Computed values

formula	symmetry	method	net magnetic moment [μB/formula unit]
monoclinic barium chromium titanium oxide Ba<sub>2</sub>Cr<sub>2</sub>Ti<sub>4</sub>O<sub>13</sub>	C2/m	DFT (r2SCAN)	0.00
orthorhombic lead yttrium telluride PbY<sub>2</sub>Te<sub>4</sub>	Pnma	hybrid DFT (HSE06)	0.00